formula, symmetry, case, method, remark, result
Mg3Au2Ga2, Cmmm, -, r²SCAN, -, R(450 nm) 73 %; R(550 nm) 74 %; R(633 nm) 79 %; R(650 nm) 80 %
Pb3Cu3(PO4)4, C2/c, -, r²SCAN, -, stiffness matrix element C44 30.9 GPa; stiffness matrix element C55 29.3 GPa; stiffness matrix element C66 31.9 GPa; stiffness matrix element C15 -9.5 GPa; stiffness matrix element C25 -6.4 GPa; stiffness matrix element C35 -9.9 GPa
MgFe4P12, Im-3, -, r²SCAN, -, average net Bader charge per Mg atom 1.70 e; average net Bader charge per Fe atom 0.32 e; average net Bader charge per P atom -0.25 e
hexagonal Ru(0001)/rhombohedral Bi2Se3(0001), -, -, r2SCAN+rVV10, -, minimum atom–atom distance between film and substrate 2.46 Å; dipole potential step across the interface 0.406 eV
AgBiZnO4, Imma, -, r2SCAN+SOC, "The undoped crystal's own electrons and holes change the coefficient by 10 μV/K or more up to 10²¹ per cm³ at 300 K, up to 10²¹ at 600 K and up to 10²¹ at 900 K, and the second set's often at heavier doping and lower temperature too. Those values, of which some even have their sign reversed, hang on the overlap, and on giving electrons and holes the same relaxation time. r2SCAN can close a real gap. HSE06 gives these bands a gap of 0.37 eV; The holes are so heavy that they may hop rather than move in bands, which the calculation assumes", intrinsic a-axis thermopower at 300 K -17 uV/K; intrinsic a-axis thermopower at 600 K -51 uV/K; intrinsic a-axis thermopower at 900 K -63 uV/K; intrinsic b-axis thermopower at 300 K -35 uV/K; intrinsic b-axis thermopower at 600 K -65 uV/K; intrinsic b-axis thermopower at 900 K -78 uV/K
(010)-oriented M'-type DyTaO4 surface, -, 2 O termination above Dy, r²SCAN, -, Δz of surface O (positive away from the slab center) 0.00 Å
Sc2CoNiAl4, Amm2, -, r²SCAN, -, imaginary dielectric function ε_2 (interband only) at 0.5 eV 47; imaginary dielectric function ε_2 (interband only) at 0.75 eV 35; imaginary dielectric function ε_2 (interband only) at 1 eV 23; imaginary dielectric function ε_2 (interband only) at 1.25 eV 27; imaginary dielectric function ε_2 (interband only) at 1.5 eV 28; imaginary dielectric function ε_2 (interband only) at 2 eV 20
PbMgCdF6, P-31c, -, r2SCAN+SOC, -, spin-orbit-induced spin splitting in the valence band 0.00 meV; valence-band spin-splitting strength α_v 0.00 eV Å; spin splitting of the conduction band 0.00 meV; CB spin-splitting coefficient α 0.00 eV Å
SrNiAl3, Pnma, -, r²SCAN, -, Re ε_r at 633 nm wavelength 1.1; imaginary part of the dielectric function at 633 nm 21
Sc4Co3Ga, P4/mmm, -, SOGGA11, -, density of electronic states g(E) within roughly 0.4 eV on either side of the Fermi level 0.607 states/eV per atom; electron spin polarization in an energy window around E_F 9.32 %; maximum atom-resolved spin moment 0.558 μB
Mg3CdSe4, P-43m, electrons as charge carriers, HSE06+SOC, -, Seebeck coefficient at 300 K and a carrier concentration of 1e+18 cm⁻³ -283 uV/K; Seebeck coefficient at 300 K and a carrier concentration of 1e+19 cm⁻³ -113 uV/K; Seebeck coefficient at 300 K and a carrier concentration of 1e+20 cm⁻³ -29 uV/K
Ag2GeTe2S, Cmc21, at 1 GPa, GAM, -, atomic volume 30.2 Å³ per atom